Simulation summary

formula, symmetry, functional, remark, result
monoclinic PdGa3Sn, P21/m, r2SCAN, -, unit cell volume 185.9 Å³; number of atoms in the cell 10
monoclinic Al2AsPSe8, C2, r²SCAN+D3(BJ), doubtful: it relaxed to a cell whose proportions differ from the given one's by over 8%, unit cell volume (Z = 2) 647.4 Å³
Rb2Si4O9, P63/m, r2SCAN, -, unit cell volume 376.2 Å³; number of formula units Z 2; volume per atom 12.54 Å³
Li3IrPd2, P-6m2, r2SCAN, -, unit cell volume 81.24 Å³; number of formula units Z 1; volume per atom 13.54 Å³
cubic MoAu2, Fd-3m, EAM (force field), -, unit cell volume (Z = 8) 410.8 Å³
tetragonal Zr5S4, I4/m, SevenNet-l3i5 (machine-learned potential), -, unit cell volume (Z = 2) 381.9 Å³
orthorhombic SrPtNi, Imma, HISS+SOC, -, unit cell volume 217.6 Å³; number of formula units Z 4; volume per atom 18.14 Å³
cubic Na2PbZnF6, Fm-3m, PBEsol, -, unit cell volume 664.9 Å³; number of formula units Z 4; volume per atom 16.62 Å³
orthorhombic MoTi3C2Si2, Pmm2, r2SCAN, -, unit cell volume (8 atoms) 108.1 Å³; volume per atom 13.51 Å³
rhombohedral PbMoF6, R-3, r2SCAN, doubtful: two programs disagree under PBEsol, unit cell volume (hexagonal axes) 398.6 Å³; number of atoms in the cell 24
hexagonal Ni3Ge, P63/mmc, HSE06, -, unit cell volume 87.95 Å³; number of formula units Z 2
rhombohedral RaPuCl6, R-3, r²SCAN+U, -, "unit cell volume (hexagonal axes, Z = 3) 819.8 Å³"